{"compound": "Cs3Cr2Se4", "space_group": "C2/c", "method": "r2SCAN+rVV10", "Cs 5p PDOS per atom integrated over occupied states": 6.0, "barycentre of the filled part of the Cs 5p band referenced to the Fermi energy [eV]": -9.42, "Cr 3d PDOS per atom integrated over occupied states": 4.8, "barycentre of the filled part of the Cr 3d band referenced to the Fermi energy [eV]": -2.26, "Se 4p PDOS per atom integrated over occupied states": 5.0, "barycentre of the filled part of the Se 4p band referenced to the Fermi energy [eV]": -2.94}
{"compound": "Na2BiNpO6", "space_group": "P21/c", "method": "DFT-r2SCAN", "Bi 6s PDOS per atom integrated over occupied states": 1.8, "barycentre of the filled part of the Bi 6s band referenced to the valence band edge E_v [eV]": -8.27, "Bi 6p PDOS per atom integrated over occupied states": 1.2, "barycentre of the filled part of the Bi 6p band referenced to the valence band edge E_v [eV]": -4.31, "Np 6d PDOS per atom integrated over occupied states": 1.8, "barycentre of the filled part of the Np 6d band referenced to the valence band edge E_v [eV]": -4.00}
{"compound": "Ca3Ga5", "space_group": "Cmcm", "method": "DFT-r2SCAN", "Ga 4s PDOS per atom integrated over occupied states": 1.2, "barycentre of the filled part of the Ga 4s band referenced to the Fermi energy [eV]": -6.46, "Ga 4p PDOS per atom integrated over occupied states": 2.6, "barycentre of the filled part of the Ga 4p band referenced to the Fermi energy [eV]": -2.59}
{"compound": "KPdHCl6", "space_group": "P-1", "method": "r2SCAN+rVV10", "K 3p PDOS per atom integrated over occupied states": 6.0, "barycentre of the filled part of the K 3p band referenced to the valence band edge E_v [eV]": -11.72, "Pd 4d PDOS per atom integrated over occupied states": 8.3, "barycentre of the filled part of the Pd 4d band referenced to the valence band edge E_v [eV]": -3.73, "H 1s PDOS per atom integrated over occupied states": 0.5, "barycentre of the filled part of the H 1s band referenced to the valence band edge E_v [eV]": -6.30}
{"compound": "CaLaNS", "space_group": "R3m", "method": "DFT-r2SCAN", "S 3p PDOS per atom integrated over occupied states": 5.0, "barycentre of the filled part of the S 3p band referenced to the valence band edge E_v [eV]": -1.82}
{"compound": "Ca3MgIn2", "space_group": "P4/mmm", "method": "DFT-r2SCAN", "In 5s PDOS per atom integrated over occupied states": 1.6, "barycentre of the filled part of the In 5s band referenced to the Fermi energy [eV]": -5.25, "In 5p PDOS per atom integrated over occupied states": 2.9, "barycentre of the filled part of the In 5p band referenced to the Fermi energy [eV]": -1.49}
{"compound": "Zr2PtGa2", "space_group": "C2/m", "method": "DFT-r2SCAN", "Ga 4p PDOS per atom integrated over occupied states": 2.4, "barycentre of the filled part of the Ga 4p band referenced to the Fermi energy [eV]": -2.82}
{"compound": "MgRh6SiAs3", "space_group": "P-6m2", "method": "DFT-r2SCAN", "As 4p PDOS per atom integrated over occupied states": 3.5, "barycentre of the filled part of the As 4p band referenced to the Fermi energy [eV]": -4.93}
{"compound": "MoRuRhIr", "space_group": "Pmmm", "method": "DFT-r2SCAN", "Mo 4d PDOS per atom integrated over occupied states": 5.0, "barycentre of the filled part of the Mo 4d band referenced to the Fermi energy [eV]": -3.53, "Ru 4d PDOS per atom integrated over occupied states": 7.2, "barycentre of the filled part of the Ru 4d band referenced to the Fermi energy [eV]": -3.07, "Rh 4d PDOS per atom integrated over occupied states": 8.1, "barycentre of the filled part of the Rh 4d band referenced to the Fermi energy [eV]": -3.46}
{"compound": "Ba2Pt6ZnB", "space_group": "R-3m", "method": "DFT-r2SCAN", "Ba 5p PDOS per atom integrated over occupied states": 6.0, "barycentre of the filled part of the Ba 5p band referenced to the Fermi energy [eV]": -13.01, "Pt 5d PDOS per atom integrated over occupied states": 9.2, "barycentre of the filled part of the Pt 5d band referenced to the Fermi energy [eV]": -2.93, "Zn 3d PDOS per atom integrated over occupied states": 10, "barycentre of the filled part of the Zn 3d band referenced to the Fermi energy [eV]": -7.06}
{"compound": "SrAg2Te2", "space_group": "C2/c", "method": "r2SCAN+rVV10", "Ag 4d PDOS per atom integrated over occupied states": 9.9, "barycentre of the filled part of the Ag 4d band referenced to the valence band edge E_v [eV]": -4.12, "Te 5s PDOS per atom integrated over occupied states": 1.8, "barycentre of the filled part of the Te 5s band referenced to the valence band edge E_v [eV]": -11.01, "Te 5p PDOS per atom integrated over occupied states": 5.1, "barycentre of the filled part of the Te 5p band referenced to the valence band edge E_v [eV]": -2.36}
{"compound": "Pb2MgTeO6", "space_group": "Fm-3m", "method": "DFT-r2SCAN", "Pb 6s PDOS per atom integrated over occupied states": 1.9, "barycentre of the filled part of the Pb 6s band referenced to the valence band edge E_v [eV]": -5.44, "Pb 6p PDOS per atom integrated over occupied states": 0.9, "barycentre of the filled part of the Pb 6p band referenced to the valence band edge E_v [eV]": -2.93, "Te 5s PDOS per atom integrated over occupied states": 0.6, "barycentre of the filled part of the Te 5s band referenced to the valence band edge E_v [eV]": -9.31}
{"compound": "CsPdPu2S4", "space_group": "Cmcm", "method": "DFT-r2SCAN", "Cs 5p PDOS per atom integrated over occupied states": 6.0, "barycentre of the filled part of the Cs 5p band referenced to the Fermi energy [eV]": -8.50, "Pd 4d PDOS per atom integrated over occupied states": 9.1, "barycentre of the filled part of the Pd 4d band referenced to the Fermi energy [eV]": -2.59, "Pu 6d PDOS per atom integrated over occupied states": 2.1, "Pu 5f PDOS per atom integrated over occupied states": 5.3}
{"compound": "SrCaAsBr", "space_group": "R3m", "method": "r2SCAN+rVV10", "As 4s PDOS per atom integrated over occupied states": 1.8, "barycentre of the filled part of the As 4s band referenced to the valence band edge E_v [eV]": -8.89, "As 4p PDOS per atom integrated over occupied states": 5.0, "barycentre of the filled part of the As 4p band referenced to the valence band edge E_v [eV]": -0.76, "Br 4p PDOS per atom integrated over occupied states": 5.7, "barycentre of the filled part of the Br 4p band referenced to the valence band edge E_v [eV]": -4.55}
{"compound": "KTiHF6", "space_group": "P1", "method": "DFT-r2SCAN", "F 2p PDOS per atom integrated over occupied states": 5.6, "barycentre of the filled part of the F 2p band referenced to the valence band edge E_v [eV]": -1.48}
{"compound": "SrCaAl4O8", "space_group": "Imm2", "method": "DFT-r2SCAN", "Al 3p PDOS per atom integrated over occupied states": 0.7, "barycentre of the filled part of the Al 3p band referenced to the valence band edge E_v [eV]": -2.94, "O 2p PDOS per atom integrated over occupied states": 5.3, "barycentre of the filled part of the O 2p band referenced to the valence band edge E_v [eV]": -1.87}
{"compound": "KLiI2Br6", "space_group": "P1", "method": "r2SCAN+rVV10", "K 3p PDOS per atom integrated over occupied states": 6.0, "barycentre of the filled part of the K 3p band referenced to the Fermi energy [eV]": -13.37, "I 5p PDOS per atom integrated over occupied states": 4.5, "barycentre of the filled part of the I 5p band referenced to the Fermi energy [eV]": -3.55, "Br 4p PDOS per atom integrated over occupied states": 5.4, "barycentre of the filled part of the Br 4p band referenced to the Fermi energy [eV]": -2.60}
{"compound": "Mg5PdAg2", "space_group": "Pbam", "method": "DFT-r2SCAN", "Pd 4d PDOS per atom integrated over occupied states": 9.7, "barycentre of the filled part of the Pd 4d band referenced to the Fermi energy [eV]": -3.20, "Ag 4d PDOS per atom integrated over occupied states": 9.9, "barycentre of the filled part of the Ag 4d band referenced to the Fermi energy [eV]": -5.45}
{"compound": "La4AsSe3", "space_group": "Cmmm", "method": "r2SCAN+rVV10", "La 5d PDOS per atom integrated over occupied states": 2.1, "La 4f PDOS per atom integrated over occupied states": 0.2, "barycentre of the filled part of the La 4f band referenced to the Fermi energy [eV]": -2.35, "As 4s PDOS per atom integrated over occupied states": 1.4, "barycentre of the filled part of the As 4s band referenced to the Fermi energy [eV]": -10.73, "As 4p PDOS per atom integrated over occupied states": 3.7}
{"compound": "LiCa2RuO6", "space_group": "P21/c", "method": "DFT-r2SCAN", "Ru 4d PDOS per atom integrated over occupied states": 5.3, "barycentre of the filled part of the Ru 4d band referenced to the Fermi energy [eV]": -5.68, "O 2p PDOS per atom integrated over occupied states": 5.0, "barycentre of the filled part of the O 2p band referenced to the Fermi energy [eV]": -2.66}
{"compound": "C9H9CrNO7", "space_group": "Cc", "method": "r2SCAN+rVV10", "N 2p PDOS per atom integrated over occupied states": 4.0, "barycentre of the filled part of the N 2p band referenced to the valence band edge E_v [eV]": -5.76, "H 1s PDOS per atom integrated over occupied states": 0.6, "barycentre of the filled part of the H 1s band referenced to the valence band edge E_v [eV]": -5.71, "Cr 3d PDOS per atom integrated over occupied states": 5.4, "barycentre of the filled part of the Cr 3d band referenced to the valence band edge E_v [eV]": -1.62}
{"compound": "tetragonal boropollucite CsSi2BO6", "method": "DFT-r2SCAN", "O 2p PDOS per atom integrated over occupied states": 5.1, "barycentre of the filled part of the O 2p band referenced to the valence band edge E_v [eV]": -2.95}
{"compound": "Sc4Ru2CuGa", "space_group": "R-3m", "method": "DFT-r2SCAN", "Sc 3d PDOS per atom integrated over occupied states": 1.8, "barycentre of the filled part of the Sc 3d band referenced to the Fermi energy [eV]": -2.05, "Ru 4d PDOS per atom integrated over occupied states": 7.5, "barycentre of the filled part of the Ru 4d band referenced to the Fermi energy [eV]": -2.08, "Cu 3d PDOS per atom integrated over occupied states": 9.7, "barycentre of the filled part of the Cu 3d band referenced to the Fermi energy [eV]": -3.42}
{"compound": "Ba6RhIr", "space_group": "C2/m", "method": "r2SCAN+rVV10", "Ba 5p PDOS per atom integrated over occupied states": 6.0, "barycentre of the filled part of the Ba 5p band referenced to the Fermi energy [eV]": -13.96, "Rh 4d PDOS per atom integrated over occupied states": 9.1, "barycentre of the filled part of the Rh 4d band referenced to the Fermi energy [eV]": -1.63, "Ir 5d PDOS per atom integrated over occupied states": 8.9, "barycentre of the filled part of the Ir 5d band referenced to the Fermi energy [eV]": -1.80}